First-principles data

compound & space group & theory & result \\
\hline
YNbO$_4$ & P2$_1$ & MACE-MPA-0 (machine-learned potential) & volume of the unit cell 150.4 Å³; number of formula units Z 2 \\
In$_3$AlAs$_3$Sb & R3m & PET-MAD-S 1.6 (machine-learned potential) & unit-cell volume (hexagonal axes) 684.2 Å³; number of formula units Z 3 \\
BaMo$_4$P$_3$ & P4/mmm & DFT (PBE) & unit cell volume (8 atoms) 153.1 Å³ \\
Hf2Si & I4/mcm & PET-OMAD-S (machine-learned potential) & unit cell volume (12 atoms) 218.7 Å³ \\
CsCoFeO4 & I-4 & DFT (r2SCAN) & unit cell volume 275.2 Å³; number of formula units Z 2 \\
InGaPBi & P3m1 & r²SCAN+SOC & volume of the conventional unit cell 114.8 Å³; number of formula units Z 1; volume per atom 28.70 Å³ \\
CuGeTe & Pmn2$_1$ & DFT (r2SCAN) & volume of the conventional unit cell 127.1 Å³; number of formula units Z 2 \\
Y$_3$Ir$_2$Ga$_2$ & Pbcm & DFT (r2SCAN) & volume of the unit cell 588.8 Å³; number of formula units Z 4 \\
diamond-cubic Ge & - & GFN1-xTB (tight binding) & unit-cell volume (8 atoms) 195.0 Å³ \\
C$_6$H$_{14}$N$_2$O$_2$Si & P$\bar{1}$ & r²SCAN+rVV10 & cell volume (50 atoms) 463.5 Å³ \\
Hf$_4$CN$_3$ & C2/m & DFT (PBEsol) & cell volume V (Z = 2) 184.8 Å³ \\
Y$_2$Pd$_3$Te$_3$ & Imm2 & r²SCAN+rVV10 & volume of the unit cell 406.1 Å³; number of atoms in the cell 16; volume per atom 25.38 Å³ \\
stannite Cu$_2$ZnSnSe$_4$ & - & GAM & cell volume V 408.3 Å³; number of atoms in the cell 16 \\
ZrTiSi$_2$ & P2$_1$/m & DFT (PBEsol) & volume of the unit cell 127.8 Å³; number of formula units Z 2 \\
Cu$_2$Al$_3$GaO$_8$ & R$\bar{3}$m & MACE-MPA-0 (machine-learned potential) & unit-cell volume (hexagonal axes) 418.8 Å³; number of formula units Z 3 \\
Ga2TaAsO8 & Cmmm & DFT-LDA & unit cell volume (Z = 2) 240.5 Å³ \\
LaSnN & P4/nmm & DFT (r2SCAN) & volume of the unit cell 155.2 Å³; number of formula units Z 2; volume per atom 25.87 Å³ \\
Rb$_3$ScV$_2$O$_8$ & P$\bar{3}$m1 & r²SCAN+rVV10 & volume of the conventional unit cell 225.5 Å³; number of formula units Z 1 \\
CdCr$_2$S$_4$ thiospinel & - & HSEsol & cell volume 1054 Å³; number of formula units Z 8; volume per atom 18.82 Å³ \\
TaNb$_2$CN$_2$ & P$\bar{6}$m2 & SevenNet-l3i5 (machine-learned potential) & unit cell volume 67.66 Å³; number of formula units Z 1 \\
ordered Si$_{0.125}$Ge$_{0.875}$ & P$\bar{4}$3m & r²SCAN+rVV10 & cell volume (8 atoms) 178.9 Å³; volume per atom 22.36 Å³ \\
Si$_2$O$_3$(OH)$_2$·2H$_2$O & Cc & r²SCAN+rVV10 & conventional cell volume 717.6 Å³; number of atoms in the cell 60 \\
GeSb2O6 & P312 & DFT (PBE) & conventional cell volume 115.2 Å³; number of atoms in the cell 9; volume per atom 12.80 Å³ \\
Ti5In6 & Immm & DFT (PBEsol) & conventional cell volume (Z = 2) 425.7 Å³; volume per atom 19.35 Å³ \\